Computed values

According to r²SCAN, Ge2 La6 Pd1 (P-62m) has a quadrupole coupling size (Ge) of 3.08 MHz and a highest NQR line (Ge) of 0.513 MHz.

At the r²SCAN+rVV10 level, Al2 Au1 Cu1 Te4 (Pmn21) shows a quadrupole coupling size (Al) of 1.54 MHz and a highest NQR line (Al) of 0.436 MHz.